Computed values

At the Stillinger-Weber (force field) level, Hg3Zn3S5Se (P3m1) shows a volume of the conventional unit cell of 274.2 Å³ and a number of atoms in the cell of 12.